* La2RhAuGa (P21/m): DFT-r2SCAN free-carrier plasma energy without interband screening 2.97 eV, lowest unscreened intraband plasma energy over electric-field directions 2.46 eV, lowest bulk plasmon energy 12.48 eV, plasmonic quality factor −ε1/ε2 at 633 nm 0.03, solar absorptance αs (opaque) 43 %, T_vis of a 10 nm film 27 %
* cubic SrNiZn3 (Pm-3m, no. 221): DFT-r2SCAN free-carrier plasma energy without interband screening 4.05 eV, lowest bulk plasmon energy 12.33 eV, solar absorptance αs (opaque) 50 %, T_vis of a 10 nm film 26 %, mean ε2 over 800–2500 nm (interband only, no Drude term) 9.6
* monoclinic Ca8Pd2Sb (C2/m, no. 12): DFT-r2SCAN free-carrier plasma energy without interband screening 2.29 eV, lowest unscreened intraband plasma energy over electric-field directions 2.17 eV, lowest bulk plasmon energy 9.88 eV, plasmonic quality factor −ε1/ε2 at 633 nm 0.64, solar absorptance αs (opaque) 45 %, T_vis of a 10 nm film 50 %
* monoclinic Sc6SeS5 (C2/m, no. 12): DFT-r2SCAN free-carrier plasma energy without interband screening 4.29 eV, lowest unscreened intraband plasma energy over electric-field directions 3.52 eV, lowest bulk plasmon energy 2.78 eV, width Δ(ħω) of the transparency band above the plasmon 0.00 eV, plasmonic quality factor −ε1/ε2 at 633 nm 1.7, solar absorptance αs (opaque) 32 %
* orthorhombic SrLa3Ir (Imma, no. 74): DFT-r2SCAN free-carrier plasma energy without interband screening 2.12 eV, lowest unscreened intraband plasma energy over electric-field directions 1.82 eV, lowest bulk plasmon energy 9.86 eV, plasmonic quality factor −ε1/ε2 at 633 nm 0.13, solar absorptance αs (opaque) 44 %, T_vis of a 10 nm film 29 %
* orthorhombic TaV2B4 (Immm, no. 71): DFT-r2SCAN free-carrier plasma energy without interband screening 4.92 eV, lowest unscreened intraband plasma energy over electric-field directions 4.62 eV, plasmonic quality factor −ε1/ε2 at 633 nm 0.09, solar absorptance αs (opaque) 41 %, T_vis of a 10 nm film 24 %, mean ε2 over 800–2500 nm (interband only, no Drude term) 37
* rhombohedral Mg6Cu7 (R-3m, no. 166): DFT-r2SCAN free-carrier plasma energy without interband screening 6.30 eV, lowest unscreened intraband plasma energy over electric-field directions 5.66 eV, lowest bulk plasmon energy 11.43 eV, plasmonic quality factor −ε1/ε2 at 633 nm 1.5, solar absorptance αs (opaque) 20 %, T_vis of a 10 nm film 28 %
* Nb2ZnAl3 (P63/mmc): DFT-r2SCAN free-carrier plasma energy without interband screening 3.72 eV, lowest unscreened intraband plasma energy over electric-field directions 3.50 eV, lowest bulk plasmon energy 17.31 eV, solar absorptance αs (opaque) 45 %, T_vis of a 10 nm film 21 %, width of the hyperbolic frequency range 0.00 eV
* orthorhombic La2CuGe6 (Amm2, no. 38): DFT-r2SCAN free-carrier plasma energy without interband screening 3.67 eV, lowest unscreened intraband plasma energy over electric-field directions 2.23 eV, lowest bulk plasmon energy 14.71 eV, plasmonic quality factor −ε1/ε2 at 633 nm 0.26, solar absorptance αs (opaque) 38 %
* hexagonal SrNi3Ge2 (P63/mmc, no. 194): DFT-r2SCAN free-carrier plasma energy without interband screening 4.85 eV, lowest unscreened intraband plasma energy over electric-field directions 1.22 eV, lowest bulk plasmon energy 14.69 eV, plasmonic quality factor −ε1/ε2 at 633 nm 0.27, solar absorptance αs (opaque) 43 %, T_vis of a 10 nm film 42 %
* tetragonal La2MgNi4Sn3 (P-4m2, no. 115): DFT-r2SCAN free-carrier plasma energy without interband screening 3.56 eV, lowest unscreened intraband plasma energy over electric-field directions 2.76 eV, lowest bulk plasmon energy 13.17 eV, plasmonic quality factor −ε1/ε2 at 633 nm 0.18, solar absorptance αs (opaque) 44 %, T_vis of a 10 nm film 36 %
* cubic IrGa (P213, no. 198): DFT-r2SCAN free-carrier plasma energy without interband screening 2.15 eV, lowest bulk plasmon energy 19.20 eV, solar absorptance αs (opaque) 49 %, T_vis of a 10 nm film 24 %, mean ε2 over 800–2500 nm (interband only, no Drude term) 21
* tetragonal La2ScZrO (P4/mmm, no. 123): DFT-r2SCAN free-carrier plasma energy without interband screening 2.95 eV, lowest unscreened intraband plasma energy over electric-field directions 2.88 eV, lowest bulk plasmon energy 9.70 eV, plasmonic quality factor −ε1/ε2 at 633 nm 0.40, solar absorptance αs (opaque) 38 %, T_vis of a 10 nm film 26 %
* orthorhombic ZrNb3Ru4 (Pmmm, no. 47): DFT-r2SCAN free-carrier plasma energy without interband screening 5.15 eV, lowest unscreened intraband plasma energy over electric-field directions 4.36 eV, lowest bulk plasmon energy 11.28 eV, solar absorptance αs (opaque) 40 %, T_vis of a 10 nm film 15 %, width of the hyperbolic frequency range 0.00 eV
* rhombohedral Mg2HfZn9 (R-3m, no. 166): DFT-r2SCAN free-carrier plasma energy without interband screening 4.08 eV, lowest unscreened intraband plasma energy over electric-field directions 3.52 eV, lowest bulk plasmon energy 12.38 eV, solar absorptance αs (opaque) 36 %, T_vis of a 10 nm film 14 %, width of the hyperbolic frequency range 0.00 eV
* tetragonal FeCo2Pt (I-4m2, no. 119): DFT-r2SCAN free-carrier plasma energy without interband screening 6.26 eV, lowest unscreened intraband plasma energy over electric-field directions 5.99 eV, plasmonic quality factor −ε1/ε2 at 633 nm 0.23, solar absorptance αs (opaque) 33 %, T_vis of a 10 nm film 18 %, width of the hyperbolic frequency range 0.00 eV
* hexagonal DyZnGa (P63/mmc, no. 194): DFT-r2SCAN free-carrier plasma energy without interband screening 3.92 eV, lowest unscreened intraband plasma energy over electric-field directions 2.64 eV, lowest bulk plasmon energy 13.97 eV, plasmonic quality factor −ε1/ε2 at 633 nm 0.38, solar absorptance αs (opaque) 44 %, T_vis of a 10 nm film 39 %
* tetragonal YTiIr2Ga (I-4m2, no. 119): DFT-r2SCAN free-carrier plasma energy without interband screening 3.75 eV, lowest unscreened intraband plasma energy over electric-field directions 3.30 eV, lowest bulk plasmon energy 14.74 eV, solar absorptance αs (opaque) 46 %, T_vis of a 10 nm film 19 %, width of the hyperbolic frequency range 0.00 eV
* hexagonal CsPdH3 (P63/mmc, no. 194): DFT-r2SCAN free-carrier plasma energy without interband screening 1.78 eV, lowest unscreened intraband plasma energy over electric-field directions 0.31 eV, lowest bulk plasmon energy 3.12 eV, width Δ(ħω) of the transparency band above the plasmon 0.78 eV, solar absorptance αs (opaque) 62 %
* cubic TiPdAuZn (F-43m, no. 216): DFT-r2SCAN free-carrier plasma energy without interband screening 4.72 eV, lowest bulk plasmon energy 11.75 eV, solar absorptance αs (opaque) 43 %, T_vis of a 10 nm film 29 %, mean ε2 over 800–2500 nm (interband only, no Drude term) 32
* Ba2Ag2In (P4/mbm): DFT-r2SCAN free-carrier plasma energy without interband screening 3.61 eV, lowest bulk plasmon energy 7.74 eV, plasmonic quality factor −ε1/ε2 at 633 nm 0.58, solar absorptance αs (opaque) 41 %, T_vis of a 10 nm film 43 %, width of the hyperbolic frequency range 0.00 eV
* rhombohedral Y8C3OS3 (R-3m, no. 166): DFT-r2SCAN free-carrier plasma energy without interband screening 2.87 eV, lowest unscreened intraband plasma energy over electric-field directions 2.57 eV, lowest bulk plasmon energy 13.53 eV, solar absorptance αs (opaque) 65 %, T_vis of a 10 nm film 50 %, width of the hyperbolic frequency range 0.00 eV
* Zr2NbGe (P4/mmm): DFT-r2SCAN free-carrier plasma energy without interband screening 3.90 eV, lowest unscreened intraband plasma energy over electric-field directions 3.43 eV, lowest bulk plasmon energy 10.15 eV, solar absorptance αs (opaque) 42 %, T_vis of a 10 nm film 19 %, width of the hyperbolic frequency range 0.00 eV
* Hf4AlSi (I422): DFT-r2SCAN free-carrier plasma energy without interband screening 3.27 eV, lowest unscreened intraband plasma energy over electric-field directions 2.91 eV, lowest bulk plasmon energy 17.26 eV, solar absorptance αs (opaque) 47 %, T_vis of a 10 nm film 28 %, width of the hyperbolic frequency range 0.00 eV